First-principles data

BiNi (space group Cmcm); DFT-r2SCAN; CIELAB lightness L*: 81; CIELAB red-green coordinate a*: 4; CIELAB yellow-blue coordinate b*: 6; chroma in the CIE L*a*b* colour space: 7